When a Ca2Pt3O8 (0001)/cubic ZrO2 (111) stack is calculated with r2SCAN+rVV10 with HSE06 band edges, the valence band step from ZrO2 to Ca2Pt3O8 is 3.23 eV and the conduction band step from ZrO2 to Ca2Pt3O8 is 1.20 eV.
When a Si3Ge (112) [diamond structure (110)]/SrBi2O4 (100) stack is calculated with r2SCAN+rVV10 with HSE06 band edges, the valence band step from SrBi2O4 to Si3Ge is 2.31 eV and the conduction band step from SrBi2O4 to Si3Ge is -0.400 eV.
We ran r2SCAN+rVV10 with HSE06 band edges on a B6O (0001)/InTaO4 (010) stack and found that its valence band step from InTaO4 to B6O is 1.85 eV and its conduction band step from InTaO4 to B6O is -0.702 eV.
We ran r2SCAN+rVV10 with HSE06 band edges on F-43m ZnTe(110) on F-43m ScNiSb(110) and found that its valence band step from ScNiSb to ZnTe is -1.35 eV and its conduction band step from ScNiSb to ZnTe is 0.319 eV.
We ran r2SCAN+rVV10 with HSE06 band edges on a monoclinic HfZrO4 (001) [ferroelectric hafnia (100)]/SrSe (100) stack and found that its valence band step from SrSe to HfZrO4 is -2.69 eV and its conduction band step from SrSe to HfZrO4 is 0.09 eV.
When a MgS (100)/Cu2ZnSnSe4 (001) stack is calculated with r2SCAN+rVV10 with HSE06 band edges, the valence band step from Cu2ZnSnSe4 to MgS is -0.71 eV and the conduction band step from Cu2ZnSnSe4 to MgS is 2.37 eV.
We ran r2SCAN+rVV10 with HSE06 band edges on a BeTe (110)/Si (110) stack and found that its valence band step from Si to BeTe is -0.33 eV.
We ran r2SCAN+rVV10 with HSE06 band edges on a K2Se (111)/HfSe3 (001) stack and found that its valence band step from HfSe3 to K2Se is 0.41 eV and its conduction band step from HfSe3 to K2Se is 2.54 eV.
When a CaSe (100)/Li2Se (111) stack is calculated with r2SCAN+rVV10 with HSE06 band edges, the valence band step from Li2Se to CaSe is 0.116 eV and the conduction band step from Li2Se to CaSe is -0.715 eV.
When a SnO2 (110)/Ag2GeS3 (100) stack is calculated with r2SCAN+rVV10 with HSE06 band edges, the valence band step from Ag2GeS3 to SnO2 is -2.49 eV and the conduction band step from Ag2GeS3 to SnO2 is -1.26 eV.
When F-43m SiGe(110) on I-42d ZnGeAs2(110) is calculated with r2SCAN+rVV10 with HSE06 band edges (remark: not checked against measurements), the valence band step from ZnGeAs2 to SiGe is 0.14 eV and the conduction band step from ZnGeAs2 to SiGe is 0.12 eV.
We ran r2SCAN+rVV10 with HSE06 band edges on a Cs2O (0001)/Rb2PbCl6 (111) stack and found that its valence band step from Rb2PbCl6 to Cs2O is 1.40 eV and its conduction band step from Rb2PbCl6 to Cs2O is 1.39 eV.